With PET-OMat-S (machine-learned potential), we obtain for Co₂FeCr (C2/m) a unit cell volume of 175.1 Å³, a number of atoms in the cell of 16 and a volume per atom of 10.94 Å³.
Calculations on ordered InSb₀.₅As₀.₅ (P4̄m2) with GGA-PBE yield a unit cell volume (4 atoms) of 131.1 Å³.
With r²SCAN, we obtain for zinc-blende SiGe (F-43m) a unit cell volume of 170.5 Å³ and a number of formula units Z of 4.
With r²SCAN, we obtain for Cu₅Li₂S₅ (P3m1) a unit cell volume of 190.1 Å³ and a number of atoms in the cell of 12.
Calculations on AlAg₂Pd₂ (I4/mmm) with HSE06 yield a cell volume (Z = 2) of 157.0 Å³.
With PET-MAD-S 1.6 (machine-learned potential), we obtain for BeCN₂ (I4̄m2) a unit cell volume (Z = 2) of 75.90 Å³ and a volume per atom of 9.487 Å³.
With GGA-PBEsol, we obtain for Bi₂O₂Te (I4/mmm) a conventional cell volume of 198.8 Å³ and a number of atoms in the cell of 10.
Calculations on GaAs (P6₃/mmc) with r²SCAN yield a cell volume (4 atoms) of 76.61 Å³.
With r²SCAN, we obtain for Mn₆V₃C (I4/mmm) a unit cell volume (Z = 2) of 256.6 Å³.
With r²SCAN, we obtain for Pt₆WMg (Fm3̄m) a unit cell volume (32 atoms) of 484.8 Å³.
With r²SCAN, we obtain for Ag2CdZn (Fm-3m) a cell volume V of 275.0 Å³ and a number of atoms in the cell of 16.
With r²SCAN+rVV10, we obtain for InLaSr₂S₄ (Cmmm) a unit-cell volume of 445.6 Å³, a number of formula units Z of 2 and a volume per atom of 27.85 Å³.
With rev-vdW-DF2, we obtain for Al₈Pt₄IrNi (P2/m) a unit cell volume of 211.9 Å³ and a number of formula units Z of 1.
With r²SCAN, we obtain for Rh₃MgTe₆ (Pc) a unit cell volume of 476.0 Å³ and a number of formula units Z of 2.
Calculations on GeSi₂O₆ (C222) with GGA-PBEsol yield a unit cell volume of 265.8 Å³ and a number of atoms in the cell of 18.
With r²SCAN+D4, we obtain for AlSeCl₇ (R3m) a unit cell volume (hexagonal axes) of 910.2 Å³, a number of atoms in the cell of 27 and a volume per atom of 33.71 Å³.
Calculations on GaSb with GGA-PBE yield a volume of the unit cell (8 atoms) of 239.8 Å³.
Calculations on NiMoZrHf (P4mm) with HSE06 yield a cell volume of 69.17 Å³ and a number of formula units Z of 1.
With vdW-DF2, we obtain for ordered BaPdSi₀.₅Ge₂.₅ (Amm2) a unit-cell volume (20 atoms) of 491.8 Å³.
With r²SCAN+rVV10, we obtain for YMnIr (Pnma) a volume of the conventional unit cell (12 atoms) of 229.3 Å³.
With GGA-PBEsol, we obtain for ZnTe (P6₃mc) a unit-cell volume of 223.8 Å³, a number of atoms in the cell of 8 and a volume per atom of 27.98 Å³.
With SevenNet-l3i5 (machine-learned potential), we obtain for ZnLi₂Si (F4̄3m) a unit cell volume (Z = 4) of 223.2 Å³.
Calculations on HfPr₃Sb₅ (P6₃/mcm) with r²SCAN+rVV10 yield a unit-cell volume of 497.7 Å³ and a number of formula units Z of 2.
Calculations on BaSi7P10 (P1) with GGA-PBEsol yield a unit cell volume (Z = 1) of 361.4 Å³.
Calculations on MgSiO₆H₆ (P1) with r²SCAN yield a cell volume V (14 atoms) of 97.44 Å³.
With r²SCAN, we obtain for V₄ThDy₃O₁₂ (P2₁/m) a unit-cell volume of 460.0 Å³ and a number of formula units Z of 2.
Calculations on ZrW2N3 (P-3m1) with GGA-PBE yield a volume of the unit cell (6 atoms) of 64.83 Å³.
Calculations on Au with EAM (force field) yield a cell volume V (4 atoms) of 67.42 Å³.
With PET-MAD-S 1.6 (machine-learned potential), we obtain for Al₂GaAs₃ (P31m) a unit-cell volume of 275.0 Å³ and a number of formula units Z of 2.
With GGA-PBEsol, we obtain for In₃La (Pm3̄m) a unit cell volume (Z = 1) of 104.6 Å³.
Calculations on GaAgCa₂ (P4/mmm) with HSE06 yield a unit cell volume (Z = 1) of 101.7 Å³.
With GGA-PBE, we obtain for BiHgO₂ (P6₃/mmc) a unit cell volume of 162.0 Å³ and a number of formula units Z of 2.